Simulation summary

Compound	Symmetry	Functional	Remark	Result
ordered Ge0.3Si0.7	No. 119	HSE06	-	lowest zone-center optical phonon frequency (negative if imaginary) 82.75 cm-1
Fr1 Gd1 O8 W2	No. 15	r²SCAN+U	-	average QTAIM atomic volume of Fr 31.0 Å3; average QTAIM atomic volume of Gd 14.7 Å3; average QTAIM atomic volume of W 9.1 Å3; average QTAIM atomic volume of O 13.3 Å3
As2 Ba1 Ge1	No. 122	r²SCAN+rVV10	-	bulk modulus B_0 46 GPa
Nb3V2CN4	P3m1	PET-OMat-S (machine-learned potential)	-	lowest zone-center optical phonon frequency (negative if imaginary) 105.9 cm-1
Ca2 Cu4 Ge1 Si3	No. 115	r2SCAN	-	ε_2^inter(0.5 eV) 46; ε_2^inter(0.75 eV) 28; ε_2^inter(1 eV) 17; ε_2^inter(1.25 eV) 16; ε_2^inter(1.5 eV) 17; ε_2^inter(2 eV) 9.0
As1 Na1	No. 19	r2SCAN	-	hull distance 0.0 meV per atom; cohesive energy 2.49 eV/atom; volumetric mass density 3.37 g/cm³
Y2IrPt3Ga4	P-4m2	r2SCAN	-	electron occupation of the 4s subshell per gallium atom 1.1; occupied Ga 4s band center relative to the Fermi level -7.18 eV; electron occupation of the 4p subshell per gallium atom 2.3; occupied Ga 4p band center relative to the Fermi level -3.62 eV
Eu1 Hf4 O12 Sr3	No. 6	r2SCAN	-	shortest Hf–O distance 2.08 Å; shortest Eu–O distance 2.51 Å; shortest Sr–O distance 2.52 Å
Ir3 Mo4 Rh2	No. 12	r2SCAN	-	DOS(E_F) 0.75 per eV per atom
Ir2 Mg2 Pd1 Zn5	No. 127	r2SCAN	-	average volume per atom 15.7 Å^3/atom
PdPtAuTe4	Imma	HSE06	-	calculated band-gap energy (incl. SOC) 0.00 eV
Ag1 La2 Mg1	No. 123	r2SCAN	-	La-site V_zz 3.93 ×10²¹ V/m²; electric field gradient asymmetry η at the lanthanum nucleus 0.68; La quadrupolar coupling magnitude 19.6 MHz; maximum lanthanum nuclear quadrupole resonance (NQR) frequency 3.99 MHz; Mg-site V_zz -0.33 ×10²¹ V/m²; electric field gradient asymmetry η at the magnesium nucleus 0.00
CsNa6Hg4	P-6m2	r2SCAN	-	polarised reflectance contrast ΔR at 350 nm 25 points
Fm-3m La(111) on P21/c ZrO2(110)	-	r²SCAN+rVV10	this method failed a lab check: work of separation	separation work 1.67 J/m^2
Cs1 Cu3 Na2 P2	No. 166	r2SCAN	-	P-site V_zz -0.021 ×10²¹ V/m²; electric field gradient asymmetry η at the phosphorus nucleus 0.00
As3 Li1 O12 Zr2	No. 167	r²SCAN+rVV10	-	elongation of the Wulff shape 1; flatness of the Wulff construction 1.178; percentage area of the main crystallographic form in the equilibrium habit 79 %; area-averaged γ of the equilibrium crystal shape (ECS) 0.81 J/m^2; nanoparticle formation energy (size 5 nm) -2.172 eV/atom; equilibrium crystal shape (ECS) sphericity Ψ 0.86